DFT (r2SCAN) predicts that Li2Na3O6Re (#12) has a hole effective mass along a of 2.8 m_0 and a m_h* (∥ b) of 3.5 m_0.
r2SCAN+rVV10 predicts that AgC2F6O6S2 (#2) has an effective hole mass at 17 degrees from the direction perpendicular to the a–c plane of 1.7 m_0 and a m_h at 17° to [100] of 5.3 m_0.
DFT (r2SCAN) predicts that AlLaO8P2 (#147) has a hole effective mass in the ab plane of 3.5 m_0 and an effective hole mass along the crystallographic c axis of 2.6 m_0.
r2SCAN+rVV10 predicts that Cl6GeKY (#163) has a hole effective mass in the ab plane of 16 m_0 and an effective hole mass along the crystallographic c axis of 27 m_0.